Crystal	Symmetry	Case	Method	Result	experimental value
D019 Fe3Ga	P63/mmc	-	PBEsol+DMFT	Sommerfeld parameter γ 82.92 mJ/(mol K²)	-
Re₅Co₂P₁₂	Pnnm	-	DFT-r2SCAN	E_hull 0.0 meV per atom; cohesive energy per atom 5.09 eV/atom; Fermi-level density of states 0.24 per eV per atom; bare electronic specific heat coefficient γ 10.8 mJ/(mol K²); crystal density 8.75 g/cm^3; formation energy per atom including spin-orbit coupling -0.442 eV/atom	-
δ′-NbN	P63/mmc	-	PBEsol+DMFT	Sommerfeld parameter γ 1.042 mJ/(mol K²)	NbN (phase not stated): Sommerfeld coefficient 2.6 mJ/(mol K²) (low-temperature specific heat)
Ru₅Pt₄	I4/mmm	+3% [110] uniaxial strain, lateral dimensions fixed	PBEsol+DMFT	Sommerfeld parameter γ 23.022 mJ/(mol K²)	-
Ni3Li	I4/mmm	-	PBEsol+DMFT	Sommerfeld parameter γ 34.948 mJ/(mol K²)	-
orthorhombic chromium monoboride (CrB)	-	-	PBEsol+DMFT	Sommerfeld parameter γ 3.998 mJ/(mol K²)	-
La₂(CN₂)₃	C2/m	-	DFT-r2SCAN	vib. entropy (50 K) 18 J/(mol K); vib. entropy (100 K) 62 J/(mol K); vib. entropy (200 K) 147 J/(mol K); vib. entropy (298 K) 216 J/(mol K); vib. entropy (600 K) 360 J/(mol K); vib. entropy (1000 K) 482 J/(mol K)	-
NbRh	P4/mmm	-	PBEsol+DMFT	Sommerfeld parameter γ 4.240 mJ/(mol K²)	-
Li₃Mn₂Br₈	C2/m	-	r2SCAN+U+rVV10	E_hull 109 meV per atom; Fermi-level density of states 0.56 per eV per atom; bare electronic specific heat coefficient γ 17.2 mJ/(mol K²); crystal density 3.74 g/cm^3	-
CaIn4SnSe8	R3m	-	r2SCAN+rVV10	E_hull 104 meV per atom; cohesive energy per atom 3.49 eV/atom; Fermi-level density of states 0.27 per eV per atom; bare electronic specific heat coefficient γ 8.8 mJ/(mol K²); crystal density 5.25 g/cm^3; formation energy per atom including spin-orbit coupling -0.777 eV/atom	-
Mo₂Ir₃Co₃	Pm	[100] axis strained uniaxially by +1%	PBEsol+DMFT	Sommerfeld parameter γ 29.856 mJ/(mol K²)	-
Y₃RhGa₃Sn₂	P6̄2m	-	DFT-r2SCAN	E_hull 44 meV per atom; cohesive energy per atom 4.43 eV/atom; Fermi-level density of states 0.33 per eV per atom; bare electronic specific heat coefficient γ 7.11 mJ/(mol K²); crystal density 6.91 g/cm^3; formation energy per atom including spin-orbit coupling -0.783 eV/atom	-
CuScOTe	P4/nmm	-	DFT-r2SCAN	constant-volume heat capacity at 50 K 30.0 J/(mol K); constant-volume heat capacity at 100 K 56.4 J/(mol K); constant-volume heat capacity at 200 K 80.0 J/(mol K); constant-volume heat capacity at 298 K 89.2 J/(mol K); constant-volume heat capacity at 600 K 96.8 J/(mol K); constant-volume heat capacity at 1000 K 98.8 J/(mol K)	-
LaRhAl₄Si₂	P4/mmm	-	PBEsol+DMFT	Sommerfeld parameter γ 4.856 mJ/(mol K²)	-
Sm3Ru4Ge13	Pm-3n	-	DFT-r2SCAN	E_hull 70 meV per atom; Fermi-level density of states 0.36 per eV per atom; bare electronic specific heat coefficient γ 17.0 mJ/(mol K²); crystal density 8.07 g/cm^3	-
La₂RuAgC	P4/mmm	-	PBEsol+DMFT	Sommerfeld parameter γ 7.170 mJ/(mol K²)	-